ordered Mg0.5Zn0.5Rh [Fm-3m, No. 225] / rMS-RPBEl / volume of the unit cell (16 atoms): 226.2 Å³
CaSn2S3 [P-3m1] / LDA / volume of the unit cell (6 atoms): 137.7 Å³
davemaoite (calcium metasilicate) [Pm-3m, No. 221] / LDA / volume of the unit cell: 43.96 Å³ / number of formula units Z: 1
Zr3N2 [R-3c, No. 167] / r2SCAN / volume of the unit cell (hexagonal axes, Z = 6): 434.2 Å³
TaSnPt2S8 [P2/m, No. 10] / r²SCAN+D3(BJ) / volume of the unit cell (12 atoms): 244.2 Å³
A15 Nb3Pb [Pm-3n, No. 223] / PET-OMATPES (a learned potential that was trained on r²SCAN), at its own relaxed structure and not DFT's / volume of the unit cell (8 atoms): 154.6 Å³
Sc3O [R-3c, No. 167] / PBEsol / volume of the unit cell (hexagonal axes, Z = 6): 412.2 Å³
PbSb3OSe2S2F [C2/m, No. 12] / r²SCAN+rVV10 / volume of the unit cell (Z = 4): 935.6 Å³
Pb2AlTaO6 [Fm-3m, No. 225] / r2SCAN / volume of the unit cell: 483.8 Å³ / number of atoms in the cell: 40 / volume per atom: 12.09 Å³
Pt3ZnGa2 [P4/mmm, No. 123] / PBEsol / volume of the unit cell: 86.74 Å³ / number of formula units Z: 1
W2CoNi [Pmmm] / PBE / volume of the unit cell (4 atoms): 53.10 Å³ / volume per atom: 13.28 Å³
Ba3ZrTi2O9 [Amm2, No. 38] / PBE / volume of the unit cell: 426.8 Å³ / number of formula units Z: 2 / volume per atom: 14.23 Å³
Sr4SbBiO [I4mm, No. 107] / PBEsol / volume of the unit cell (Z = 2): 425.4 Å³
LaMo2B6 [Immm, No. 71] / r2SCAN / volume of the unit cell: 193.3 Å³ / number of atoms in the cell: 18
rock-salt indium nitride [Fm-3m, No. 225] / LDA / volume of the unit cell: 99.49 Å³ / number of atoms in the cell: 8
LaMg4Ge3 [P4/mmm] / r2SCAN / volume of the unit cell: 175.1 Å³ / number of atoms in the cell: 8 / volume per atom: 21.88 Å³
HfNb5C3N3 [Cm, No. 8] / WC / volume of the unit cell: 266.3 Å³ / number of atoms in the cell: 24
Fe10N9 [P-4m2, No. 115] / r2SCAN / volume of the unit cell (19 atoms): 209.0 Å³
Zn7MgSe7Te [P3m1, No. 156] / PBEsol / volume of the unit cell: 376.7 Å³ / number of atoms in the cell: 16
LiLu2Sb3 [P6_3/mmc, No. 194] / r²SCAN+rVV10 / volume of the unit cell (12 atoms): 319.1 Å³
HgCuSTe [P3m1, No. 156] / LDA / volume of the unit cell (Z = 1): 96.79 Å³
ordered Fe3Sn0.5Si0.5 [R-3m, No. 166] / PBEsol / volume of the unit cell (hexagonal axes, 24 atoms): 281.0 Å³
VCu3O6 [Cmc21] / PET-OMat-S (machine-learned potential) / volume of the unit cell (40 atoms): 530.8 Å³
AuInSn2 [P-3m1] / vdW-DF-cx / volume of the unit cell: 105.4 Å³ / number of atoms in the cell: 4
Be2Cd2S3Te [R3m, No. 160] / PET-OMat-S (machine-learned potential) / volume of the unit cell (hexagonal axes): 534.5 Å³ / number of formula units Z: 3
Pt2MnGa [Fm-3m, No. 225] / PBE / volume of the unit cell: 242.9 Å³ / number of atoms in the cell: 16
Pd2B [P63/mmc] / rMS-RPBEl / volume of the unit cell (Z = 2): 74.09 Å³ / volume per atom: 12.35 Å³
Sc3InN4 [P-43m] / LDA / volume of the unit cell: 113.7 Å³ / number of formula units Z: 1
TlCuF3 [P4/mmm] / r2SCAN / volume of the unit cell: 138.4 Å³ / number of atoms in the cell: 10 / volume per atom: 13.84 Å³
Hg4Bi5 [R-3m, No. 166] / r2SCAN / volume of the unit cell (hexagonal axes): 788.4 Å³ / number of atoms in the cell: 27
ScCuOSe [P4/nmm, No. 129] / PBEsol / volume of the unit cell: 115.1 Å³ / number of atoms in the cell: 8
Rh5Pt4 [I4/mmm] / r2SCAN / volume of the unit cell (18 atoms): 261.0 Å³